With HSEsol, we obtain for Hg4BeSe5 (mercury beryllium selenide) in I-4 a theoretical lowest direct bandgap of 0.57 eV, a ρ_calc of 7.87 g/cc and a decomposition energy ΔEd (compound minus competing phases) of 20 meV atom⁻¹.